According to DFT (PBE), cadmium orthostannate (Cd2SnO4) (space group Pbam, orthorhombic) has a conventional cell volume of 187.7 Å³ and a number of atoms in the cell of 14.
At the MS0 level, Zr2AlN (space group R-3m) shows a conventional cell volume (hexagonal axes, 12 atoms) of 197.1 Å³ and a volume per atom of 16.42 Å³.
According to DFT (r2SCAN), Heusler Ni2MnSb (space group Fm-3m) has a conventional cell volume of 219.2 Å³, a number of formula units Z of 4 and a volume per atom of 13.70 Å³.
According to DFT (r2SCAN), NiCo3 (space group Pmm2, orthorhombic) has a conventional cell volume (Z = 1) of 42.40 Å³.
According to r2SCAN+U, ScCoCu2O5 (space group P2_1, monoclinic) has a conventional cell volume of 768.2 Å³, a number of atoms in the cell of 72 and a volume per atom of 10.67 Å³.
At the DFT (r2SCAN) level, GeSi2N4 (space group P6_3/m, hexagonal) shows a conventional cell volume of 462.4 Å³ and a number of atoms in the cell of 42.
According to revPBE+D3(BJ), cubic cadmium telluride (space group F-43m, cubic) has a conventional cell volume (8 atoms) of 273.2 Å³ and a volume per atom of 34.15 Å³.
At the SevenNet-0 (machine-learned potential) level, antiperovskite AlSc3C (space group Pm-3m, cubic) shows a conventional cell volume of 91.86 Å³, a number of formula units Z of 1 and a volume per atom of 18.37 Å³.